DFT results

[r²SCAN+rVV10] Cr(110)–YSi(111) interface: work of separation = 3.12 J/m², work of adhesion (at most twice the metal's surface energy) = 3.12 J/m², contact angle = 90 degrees, spacing = 2.05 Å
[r²SCAN+rVV10] orthorhombic BiInO₃(100) covered by hexagonal Hf(101̄1), lattice match 2 (remark: this method failed a lab check: work of separation): work of separation = 4.62 J/m²
[r²SCAN+rVV10] cubic FeNi₃(110) covered by tetragonal MnIr(110): work of separation = 4.40 J/m², shortest distance across = 2.25 Å, contact potential = 0.49 eV
[r²SCAN+rVV10] cubic Li₂S(111) covered by rock-salt LiF(100): work of separation = 0.354 J/m², shortest distance across = 1.92 Å, interface dipole = -0.482 eV
[r²SCAN+rVV10] orthorhombic AlInN₂(010) [wurtzite (10-10)] covered by cubic NaF(100): work of separation = 0.654 J/m², shortest distance across = 2.27 Å, interface dipole = -1.75 eV
[r²SCAN+rVV10] orthorhombic PtSi(101) covered by 1T-PtTe₂(0001): work of separation = 1.22 J/m², shortest distance across = 2.66 Å, contact potential = -0.61 eV
[r²SCAN+rVV10] cubic InSb(111)A covered by trigonal CaMg₂Sb₂(0001): work of separation = 0.879 J/m², shortest distance across = 2.86 Å, interface dipole = -0.340 eV
[r²SCAN+rVV10] V(110)–TiSi-terminated Ti₅Si₃(0001) interface: work of separation = 4.44 J/m², work of adhesion (at most twice the metal's surface energy) = 4.44 J/m², contact angle = 59 degrees, spacing = 1.84 Å